TlMn2SbCl8 [C2/m], 121Sb Mössbauer spectrum | r2SCAN+rVV10 | Sb Mössbauer isomer shift with respect to InSb -10.54 mm/s | Sb quadrupole coupling constant 0.39 mm/s | EFG tensor eigenvalue Vzz for Sb -0.88 ×10²¹ V/m² | EFG asymmetry parameter η at the Sb site 0.45
tetragonal GaCrSbO₆ [P4₂nm], 121Sb Mössbauer spectrum | r2SCAN | Sb Mössbauer isomer shift with respect to InSb 8.03 mm/s | Sb quadrupole coupling constant -1.98 mm/s | EFG tensor eigenvalue Vzz for Sb 4.52 ×10²¹ V/m² | EFG asymmetry parameter η at the Sb site 0.26
monoclinic La₄Bi₂SbAs [P2/m], 121Sb Mössbauer spectrum | r2SCAN+rVV10 | Sb Mössbauer isomer shift with respect to InSb 1.06 mm/s | Sb quadrupole coupling constant 0.34 mm/s | EFG tensor eigenvalue Vzz for Sb -0.77 ×10²¹ V/m² | EFG asymmetry parameter η at the Sb site 0.49
hexagonal La₁₀Sn₃Sb₃ [P6̄2m], 121Sb Mössbauer spectrum | r2SCAN | Sb Mössbauer isomer shift with respect to InSb 1.19 mm/s | Sb quadrupole coupling constant -2.93 mm/s | EFG tensor eigenvalue Vzz for Sb 6.67 ×10²¹ V/m² | EFG asymmetry parameter η at the Sb site 0.37
hexagonal V₃Sb₂S₆ [P6₃/mcm], 121Sb Mössbauer spectrum | r2SCAN | Sb Mössbauer isomer shift with respect to InSb -5.14 mm/s | Sb quadrupole coupling constant -12.50 mm/s | EFG tensor eigenvalue Vzz for Sb 28.5 ×10²¹ V/m² | EFG asymmetry parameter η at the Sb site 0.02
orthorhombic CuSbS₂ [Pnma], 121Sb Mössbauer spectrum | r2SCAN+rVV10 | Sb Mössbauer isomer shift with respect to InSb -6.77 mm/s | Sb quadrupole coupling constant 5.83 mm/s | EFG tensor eigenvalue Vzz for Sb -13.3 ×10²¹ V/m² | EFG asymmetry parameter η at the Sb site 0.36
monoclinic TiPd₈Sb₂ [C2/m], 121Sb Mössbauer spectrum | r2SCAN | Sb Mössbauer isomer shift with respect to InSb 1.00 mm/s | Sb quadrupole coupling constant 3.21 mm/s | EFG tensor eigenvalue Vzz for Sb -7.32 ×10²¹ V/m² | EFG asymmetry parameter η at the Sb site 0.48
orthorhombic PbSbO₂At [Cmcm], 121Sb Mössbauer spectrum | r2SCAN | Sb Mössbauer isomer shift with respect to InSb -4.57 mm/s | Sb quadrupole coupling constant 10.95 mm/s | EFG tensor eigenvalue Vzz for Sb -25.0 ×10²¹ V/m² | EFG asymmetry parameter η at the Sb site 0.24
tetragonal La₂Pt₄Sn₃Sb [P4̄m2], 121Sb Mössbauer spectrum | r2SCAN | Sb Mössbauer isomer shift with respect to InSb 0.85 mm/s | Sb quadrupole coupling constant 5.17 mm/s | EFG tensor eigenvalue Vzz for Sb -11.8 ×10²¹ V/m² | EFG asymmetry parameter η at the Sb site 0.00
tetragonal CdSb₂ [I4₁22], 121Sb Mössbauer spectrum | r2SCAN+rVV10 | Sb Mössbauer isomer shift with respect to InSb -1.07 mm/s | Sb quadrupole coupling constant 8.44 mm/s | EFG tensor eigenvalue Vzz for Sb -19.2 ×10²¹ V/m² | EFG asymmetry parameter η at the Sb site 0.86
NaBa4Sb3O12 [Im-3m], 121Sb Mössbauer spectrum | r2SCAN | Sb Mössbauer isomer shift with respect to InSb 6.97 mm/s | Sb quadrupole coupling constant 14.46 mm/s | EFG tensor eigenvalue Vzz for Sb -33.0 ×10²¹ V/m² | EFG asymmetry parameter η at the Sb site 0.00
orthorhombic MgMnSb [Pnma], 121Sb Mössbauer spectrum | r2SCAN | Sb Mössbauer isomer shift with respect to InSb 1.85 mm/s | Sb quadrupole coupling constant -2.99 mm/s | EFG tensor eigenvalue Vzz for Sb 6.82 ×10²¹ V/m² | EFG asymmetry parameter η at the Sb site 0.37
tetragonal LaPd₂SnSb [P4/nmm], 121Sb Mössbauer spectrum | r2SCAN | Sb Mössbauer isomer shift with respect to InSb 1.81 mm/s | Sb quadrupole coupling constant -2.00 mm/s | EFG tensor eigenvalue Vzz for Sb 4.57 ×10²¹ V/m² | EFG asymmetry parameter η at the Sb site 0.00
monoclinic Na₂NpSbTe₄ [P2/m], 121Sb Mössbauer spectrum | r2SCAN+rVV10 | Sb Mössbauer isomer shift with respect to InSb -7.16 mm/s | Sb quadrupole coupling constant -1.66 mm/s | EFG tensor eigenvalue Vzz for Sb 3.80 ×10²¹ V/m² | EFG asymmetry parameter η at the Sb site 0.61
cubic Y₃Au₃Sb₄ [I4̄3d], 121Sb Mössbauer spectrum | r2SCAN | Sb Mössbauer isomer shift with respect to InSb 0.46 mm/s | Sb quadrupole coupling constant 9.74 mm/s | EFG tensor eigenvalue Vzz for Sb -22.2 ×10²¹ V/m² | EFG asymmetry parameter η at the Sb site 0.00
LiNpSb2O8 [Cmmm], 121Sb Mössbauer spectrum | r2SCAN | Sb Mössbauer isomer shift with respect to InSb 7.80 mm/s | Sb quadrupole coupling constant -3.02 mm/s | EFG tensor eigenvalue Vzz for Sb 6.88 ×10²¹ V/m² | EFG asymmetry parameter η at the Sb site 0.55